Computed values

## C5H4CuN3O (space group Pnma)
r2SCAN+rVV10 results
modulus of rigidity (G): 5.7 GPa
E-modulus: 15.6 GPa
negative ratio of transverse to axial strain: 0.37
ρ: 2.11 g/cc
incompressibility K: 20.2 GPa
AU: 0.98

## MoPd12Sn3 (space group P4/mmm), Pb substituting for Sn (site 1 of 2), 1 in 6
LDA results
electronic DOS in a window of about ±0.4 eV centered on the Fermi energy: 0.550 states/eV per atom
spin polarisation of the electronic states near the Fermi level: 8.98 %
M_tot per cell: 1.431 Bohr magnetons
maximum spin magnetic moment on a single atom: 0.541 Bohr magnetons

## AlIrO4Zn (space group Imma)
DD-r2SCANH with spin-orbit coupling results
excess of the smallest direct bandgap over the fundamental bandgap at the DD-r2SCANH level: 0.14 eV

## CuHg2AlS4 (space group I-42m)
r2SCAN results
cell volume per atom: 21.9 Å^3/atom

## B18OsRe5ScTi14 (space group Pm)
r2SCAN results
ρ: 8.13 g/cc
formation energy with respect to competing phases: 39 meV/atom
atomization energy per atom: 6.73 eV/atom
DOS(EF): 0.28 per eV per atom

## CdMg2O4Zn (space group P-4m2), biaxial ε∥ = +1%, (001) plane
PBEsol results
elastic strain energy: 0.529 meV/atom
average in-plane stress (σxx + σyy)/2 (tensile > 0): 0.724 GPa

## AgAl2O6P (space group C2/c)
r2SCAN results
hydrostatic pressure coefficient of the energy gap: 21.9 meV/GPa
computed slope of Eg versus the natural logarithm of volume: -2.40 eV
computed V(∂Eg^dir/∂V): -1.57 eV
incompressibility K: 110 GPa

## Li2AcPO (space group Cmcm)
r2SCAN shifted to the HSE06 gap results
RI (long-wavelength limit): 2.66
high-frequency dielectric constant: 7.05
optical constant n at 589 nm: 2.82
Δn (long-wavelength limit): 0.187
birefringence Δn at 589 nm: 0.301
photon energy hν at the 1 per micron onset of direct absorption: 1.42 eV

## CuInSeS (space group Cc), holes
r2SCAN+SOC results
remark: The undoped crystal's own electrons and holes change the coefficient by 10 μV/K or more up to 10¹⁸ per cm³ at 300 K, up to 10¹⁹ at 600 K and up to 10²⁰ at 900 K, and the second set's often at heavier doping and lower temperature too. Those values, of which some even have their sign reversed, hang on the gap, and on giving electrons and holes the same relaxation time. r2SCAN usually makes a gap too narrow. HSE06 gives these bands a gap of 1.00 eV
thermopower S with 1e+18 carriers/cm³ at 300 K: 549 μV/K
thermopower S with 1e+19 carriers/cm³ at 300 K: 381 μV/K
thermopower S with 1e+20 carriers/cm³ at 300 K: 207 μV/K
thermopower S with 1e+21 carriers/cm³ at 300 K: 76 μV/K

## CaF2 (space group Fm-3m), F self-interstitial next to a vacant Ca site
r2SCAN results
remark: the host may rearrange around v_Ca–F_i(+1)
transition level ε(0/+) measured from the VBM: 0.13 eV

## ClLuO4W (space group P-1), p-type carriers
HSE06+SOC results
thermopower S with 1e+18 carriers/cm³ at 300 K: 707 μV/K
thermopower S with 1e+19 carriers/cm³ at 300 K: 508 μV/K
thermopower S with 1e+20 carriers/cm³ at 300 K: 311 μV/K
thermopower S with 1e+21 carriers/cm³ at 300 K: 113 μV/K

## AgF8Ni2Zn (space group C2/m)
r2SCAN+U results
avg. Bader charge (Ag): 1.28 e
avg. Bader charge (Zn): 1.54 e
avg. Bader charge (Ni): 1.52 e
avg. Bader charge (F): -0.73 e